Computed values

compound & space group & functional & remark & result \\
\hline
Na$_5$Cu$_3$Ti$_4$O$_{12}$ & C2/m, #12 & r²SCAN+U & - & volume of the conventional unit cell 548.2 Å³; number of formula units Z 2; volume per atom 11.42 Å³ \\
LiFeSi2O6 & C2/c & r²SCAN & - & volume of the conventional unit cell 419.2 Å³; number of atoms in the cell 40; volume per atom 10.48 Å³ \\
BaSrAl$_4$Ge$_4$ & Cmmm, #65 & r²SCAN & doubtful: it relaxed to a cell whose proportions differ from the given one's by over 8% & volume of the conventional unit cell 461.8 Å³; number of formula units Z 2 \\
magnesium orthosilicate & Cmc2$_1$, #36 & r²SCAN & - & volume of the conventional unit cell (Z = 4) 242.8 Å³; volume per atom 8.670 Å³ \\
CsAgPdCl$_6$ & F$\bar{4}$3m, #216 & HSE & - & volume of the conventional unit cell (36 atoms) 1030 Å³ \\
TlPbCuSiO$_4$ & Pc, #7 & r²SCAN+U & - & volume of the conventional unit cell (Z = 4) 529.3 Å³ \\
Fe5Ni7 & C2/m & EAM (force field) & - & volume of the conventional unit cell (Z = 2) 269.0 Å³ \\
K2MgAu9 & Pmm2 & GGA-PBEsol & - & volume of the conventional unit cell (12 atoms) 250.7 Å³ \\
C$_6$H$_8$F$_4$Hg$_2$N$_2$ & P$\bar{1}$, #2 & r²SCAN+D3(BJ) & - & volume of the conventional unit cell (22 atoms) 216.3 Å³; volume per atom 9.830 Å³ \\
Pb$_3$SnF$_{10}$ & Pmmm, #47 & LDA & - & volume of the conventional unit cell 186.1 Å³; number of formula units Z 1; volume per atom 13.30 Å³ \\
CuNiFeSnO5 & Pmn21 & r²SCAN+U & - & volume of the conventional unit cell (Z = 2) 210.8 Å³; volume per atom 11.71 Å³ \\
CoAg & P$\bar{6}$m2, #187 & GGA-PBE & - & volume of the conventional unit cell 29.26 Å³; number of formula units Z 1; volume per atom 14.63 Å³ \\
Rb$_2$PdBiAs & Ama2, #40 & r²SCAN & - & volume of the conventional unit cell 692.0 Å³; number of atoms in the cell 20 \\
Sr3Lu4O9 & R32 & HSE & - & volume of the conventional unit cell (hexagonal axes) 744.3 Å³; number of formula units Z 3 \\
Cd$_2$HgSeTe$_2$ & P3m1, #156 & Stillinger-Weber (force field) & - & volume of the conventional unit cell 190.6 Å³; number of atoms in the cell 6 \\
zinc-blende CdTe & F-43m & GGA-PBE & - & volume of the conventional unit cell 291.9 Å³; number of formula units Z 4 \\
Ba2SrCdTe4 & Cmmm & GGA-PBEsol & - & volume of the conventional unit cell 601.8 Å³; number of atoms in the cell 16 \\
LiScGeS$_4$ & Pnma, #62 & r²SCAN+rVV10 & - & volume of the conventional unit cell 570.9 Å³; number of atoms in the cell 28 \\
CsInWO$_4$BrCl & C2/m, #12 & HSE & - & volume of the conventional unit cell (Z = 4) 875.9 Å³; volume per atom 24.33 Å³ \\
LaAuSe2 & C2/m & r²SCAN & - & volume of the conventional unit cell (8 atoms) 244.9 Å³; volume per atom 30.61 Å³ \\
PdAuSn4 & P4/mmm & GGA-PBEsol & - & volume of the conventional unit cell 141.3 Å³; number of formula units Z 1 \\
Pb$_6$C$_5$Ge & Pmm2, #25 & r²SCAN & - & volume of the conventional unit cell (Z = 1) 247.0 Å³ \\
Fe5Rh9Sn5 & I-4 & GGA-PBE & - & volume of the conventional unit cell (Z = 2) 597.4 Å³; volume per atom 15.72 Å³ \\
BaGe$_3$ & P6$_3$/mmc, #194 & r²SCAN & - & volume of the conventional unit cell 208.5 Å³; number of atoms in the cell 8 \\